Calculated properties

## Pr2ZrS5 [Pnma]
r2SCAN meta-GGA results
G-modulus: 42.4 GPa
Young's modulus (Y): 109 GPa
negative ratio of transverse to axial strain: 0.28
density: 5.05 g cm⁻³
bulk modulus (K): 79.2 GPa
universal elastic anisotropy (A_U): 0.43

## La5Y3Te8 [R-3m]
r2SCAN+rVV10 results
G-modulus: 24.1 GPa
Young's modulus (Y): 64.0 GPa
negative ratio of transverse to axial strain: 0.33
density: 6.45 g cm⁻³
bulk modulus (K): 63.3 GPa
universal elastic anisotropy (A_U): 7.6

## Hf2Ti4In2N [I4/mmm]
r2SCAN meta-GGA results
G-modulus: 57.5 GPa
Young's modulus (Y): 149 GPa
negative ratio of transverse to axial strain: 0.30
density: 8.38 g cm⁻³
bulk modulus (K): 123 GPa
universal elastic anisotropy (A_U): 1.3

## Ag2FeGaO4 [P-3m1]
r2SCAN+U results
G-modulus: 44.2 GPa
Young's modulus (Y): 121 GPa
negative ratio of transverse to axial strain: 0.37
density: 6.89 g cm⁻³
bulk modulus (K): 149 GPa
universal elastic anisotropy (A_U): 7.3

## BeCdSn2Sb4 [I-42m]
r2SCAN+rVV10 results
G-modulus: 26 GPa
Young's modulus (Y): 67 GPa

## K3Ca2Mo2O8(AsO4) [C2/c]
r2SCAN meta-GGA results
G-modulus: 24 GPa
Young's modulus (Y): 61 GPa

## Ag2VO(P2O7) [P2_1/c]
r2SCAN+U results
G-modulus: 28 GPa
Young's modulus (Y): 75 GPa

## Ba8AgN2 [C2/m]
r2SCAN+rVV10 results
G-modulus: 3.2 GPa
Young's modulus (Y): 8.3 GPa
negative ratio of transverse to axial strain: 0.31
density: 3.56 g cm⁻³
bulk modulus (K): 7.2 GPa
universal elastic anisotropy (A_U): 1.9